DFT results

Mg₄Zn₃CdS₈ (space group #5) | DFT-LDA | hole mass (harmonic mean over directions): 0.501 m_e